Caᵢ diffusion in Ca₂Hf₇O₁₆ (space group R3̄, rhombohedral) (ion charge: 2, path: the easiest) was studied in HSE06 on a learned potential's paths, where its E_mig equals 1.52 eV.